Calculated properties

Q: What does revPBE give for cubic Cs2NaAlH6 in Fm-3m?
A: The unit-cell volume (Z = 4) is 682.3 Å³ and the volume per atom is 17.06 Å³.

Task: estimate the SevenNet-l3i5 (machine-learned potential) result for monoclinic CuNi2O3 in C2/m.
Answer: volume of the unit cell (Z = 4) 227.3 Å³

Q: What does HISS give for orthorhombic Hf4Zr2GaBi2 in Amm2?
A: The unit cell volume is 397.0 Å³ and the number of atoms in the cell is 18.

Q: What does LDA give for monoclinic In7BP6As2 in Pm?
A: The conventional cell volume is 374.7 Å³ and the number of formula units Z is 1.

Q: What does PET-OMAD-S (machine-learned potential) give for SiGe3C4 in P-43m?
A: The unit cell volume (8 atoms) is 91.85 Å³.

Q: What does HSE06 give for InAl3As2Sb2 in R3m?
A: The unit cell volume (hexagonal axes) is 659.2 Å³ and the number of formula units Z is 3.

Q: What does PBE give for tetragonal RuIr in P4/mmm?
A: The cell volume V (Z = 1) is 28.24 Å³.

Task: estimate the MACE-MPA-0 (machine-learned potential) result for Ta4Pd3Pt in Fmm2.
Answer: cell volume (32 atoms) 520.9 Å³

Task: estimate the PET-MAD-S 1.6 (machine-learned potential) result for cubic SrCaTiZrO6 in F-43m.
Answer: conventional cell volume 512.3 Å³ and number of atoms in the cell 40

Q: What does r2SCAN give for hexagonal Gd5Pt3 in P63/mcm?
A: The volume of the conventional unit cell (Z = 2) is 397.6 Å³.

Task: estimate the SCAN result for cubic TiMoNiAl in F-43m.
Answer: conventional cell volume 221.5 Å³ and number of atoms in the cell 16

Q: What does HSE12s give for Nb2Mo2WAl in Cm?
A: The cell volume V is 194.8 Å³ and the number of atoms in the cell is 12.

Q: What does PBEsol give for LaSb2FeO6 in R3?
A: The volume of the unit cell (hexagonal axes) is 437.8 Å³, the number of atoms in the cell is 30 and the volume per atom is 14.59 Å³.

Q: What does SCAN give for rhombohedral BiGeTe2 in R-3m?
A: The volume of the conventional unit cell (hexagonal axes, 12 atoms) is 350.1 Å³.

Task: estimate the PBEsol result for CuAl in P6/mmm.
Answer: conventional cell volume 88.73 Å³ and number of atoms in the cell 6

Task: estimate the PET-MAD-S 1.6 (machine-learned potential) result for GeO2 in Pna21.
Answer: unit cell volume (Z = 4) 184.7 Å³

Q: What does r2SCAN+rVV10 give for orthorhombic La3SiSb in Pnma?
A: The unit cell volume is 648.2 Å³ and the number of formula units Z is 4.

Q: What does r2SCAN give for orthorhombic Sc3PSe2 in Immm?
A: The unit cell volume (12 atoms) is 238.6 Å³ and the volume per atom is 19.88 Å³.

Q: What does r2SCAN+U give for trigonal potassium ferrite (KFeO2) in P3221?
A: The unit cell volume (Z = 3) is 191.2 Å³.

Task: estimate the PBE result for rock-salt scandium mononitride.
Answer: cell volume (Z = 4) 91.81 Å³

Task: estimate the HSE06 result for rhombohedral perovskite BiAlO3.
Answer: conventional cell volume (hexagonal axes) 333.0 Å³ and number of atoms in the cell 30

Task: estimate the SG4 result for hexagonal TaAuCu in P-6m2.
Answer: cell volume V 45.36 Å³, number of atoms in the cell 3 and volume per atom 15.12 Å³

Q: What does PET-MAD-S 1.6+D3(BJ) (machine-learned potential) give for cubic Ag4I3Cl in Pm-3m?
A: The volume of the conventional unit cell is 213.6 Å³ and the number of formula units Z is 1.

Task: estimate the PBE result for monoclinic LaPtAu in C2/m.
Answer: volume of the conventional unit cell (12 atoms) 278.6 Å³ and volume per atom 23.22 Å³